Simulation summary

1. a-Se-Ge-S-Ga-Si (22 at.% Ge, 19.7 at.% S, 12 at.% Ga and 8 at.% Si, balance Se): r2SCAN+D3 (remark: a learned potential made the glass) form. energy -0.382 eV atom⁻¹
2. CeMoO4Cl in Pc: r2SCAN+U calculated band-gap energy 1.29 eV